Simulation summary

- V2O5 (Pnma): r²SCAN+rVV10 CBM effective mass 3.80 m_0
- Mn2Ca3N4 (Pnna): r²SCAN spacing between the uppermost valence band and the next one of like spin 0.13 eV
- BiOF (R-3m): r²SCAN theoretical direct band gap 3.68 eV, theoretical band gap with SOC 3.17 eV [measured: BiOF (P4/nmm): band gap = 3.4 eV, band gap = 3.64 eV]
- AlInTlAgF6 (F-43m): r²SCAN CBM effective mass 0.54 m_0
- (100)-oriented TaBiO4 surface (Pnc2), outermost layer a half-occupied layer of Bi, subsurface O: r²SCAN unoccupied surface-state depth (Ec − Ess) 0.18 eV, azimuthally averaged tensile surface stress 1.1 N/m
- VLiN2 (I-42d): r²SCAN lowest zone-center optical phonon frequency (negative if imaginary) 279.7 cm⁻¹, average high-frequency dielectric constant 8.536, isotropically averaged refractive index n(λ → ∞) 2.922, birefringence (ne − no) 0.428
- Co2BaGeO6 (Pbcm): r²SCAN+U formation energy from the elements -1.9 eV per atom
- VBa2N3 (Cmce): HSE06 theoretical direct band gap 2.40 eV, theoretical band gap with SOC 2.40 eV
- La2C2O, (010)-oriented film, ~9 Å thick, indexed on the ordered crystal's axes, outermost C replaced by Si: PBEsol nearest-neighbor distance averaged over all atoms 2.053 Å, thickness d from the bottommost to the topmost atom 8.544 Å, separation between a replacement atom and the closest atom in the rest of the thin film 1.755 Å
- PtRh4Nb5 (P4/mmm): r²SCAN density of electronic states at εF 0.80 per eV per atom
- PtRhGe4 (C2/c): r²SCAN free-carrier plasma energy without interband screening 3.82 eV, minimum unscreened plasma energy over polarizations 3.55 eV, position of the lowest plasmon resonance 18.66 eV, solar absorptivity of the opaque material 44 %, light transmittance τv of a 10 nm layer 19 %, hyperbolic bandwidth 0.00 eV
- PuY2Cs3Se6 (C2/m): r²SCAN+rVV10 valence-band effective DOS at room temperature 1.2e+21 cm⁻³, spacing between the uppermost valence band and the next one of like spin 0.00 eV, energy distance to the opposite-spin VBM 0.93 eV
- Nb3O7F (Cmmm): r²SCAN mean atoms-in-molecules (AIM) basin volume for Nb 8.8 Å³, mean atoms-in-molecules (AIM) basin volume for O 13.4 Å³, mean atoms-in-molecules (AIM) basin volume for F 13.0 Å³
- PdFeTi6 (C2/m): r²SCAN resistivity–mean free path product along the worst axis 20.8 ×10⁻¹⁶ Ω m²
- antifluorite Mg2C, Ni_Mg, in the growth limit that most favours this defect: r²SCAN with HSE06 band edges (remark: further charges may be stable) formation energy in the +4 charge state with the Fermi level at the valence band maximum 1.58 eV, formation energy in the +3 charge state with the Fermi level at the valence band maximum 0.95 eV, formation energy in the +2 charge state with the Fermi level at the valence band maximum 1.05 eV, formation energy in the +1 charge state with the Fermi level at the valence band maximum 1.57 eV, formation energy in the 0 charge state with the Fermi level at the valence band maximum 2.05 eV, formation energy in the -1 charge state with the Fermi level at the valence band maximum 2.74 eV
- Ti4O3F9 (C2): r²SCAN+U depth of the opposite-spin VBM below the overall VBM 3.71 eV, energy separation between the spin-up and spin-down conduction band minima 0.27 eV